Hf1 S3 Ti2 in P6̄2c, hexagonal was studied in PET-OMAD-S (machine-learned potential), where its cell volume V equals 182.4 Å³, its number of formula units Z equals 2 and its volume per atom equals 15.20 Å³. Within DFT-PBE, Eu₃S₄ (europium(II,III) sulfide) in I4̄3d, cubic is found to have a unit cell volume of 629.4 Å³, a number of formula units Z of 4 and a volume per atom of 22.48 Å³. MgGeO3 in C2/m was studied in DFT-PBEsol, where its unit cell volume equals 218.2 Å³ and its number of atoms in the cell equals 20. Within HISS, Ga6 La1 Zn1 in P4/mmm, tetragonal is found to have a unit cell volume of 155.5 Å³, a number of formula units Z of 1 and a volume per atom of 19.44 Å³.